DFT results

DFT-r2SCAN run on PdAg2Ga8 (space group C2/m) finished: electrons per atom (filled shells, Pd 4d) = 9.2, band centre from the Fermi level (filled shells, Pd 4d) = -4.32 eV, electrons per atom (filled shells, Ag 4d) = 9.7, band centre from the Fermi level (filled shells, Ag 4d) = -5.58 eV, electrons per atom (filled shells, Ga 4s) = 1.2, band centre from the Fermi level (filled shells, Ga 4s) = -6.27 eV
DFT-r2SCAN run on IrRuMoO6 (space group P3m1) finished: net moment = 0.21 μB/atom